Simulation summary

According to r2SCAN+U, Ba2 In1 O6 Pu1 (I4/m) has a magnetic moment per formula unit of 0.00 μB.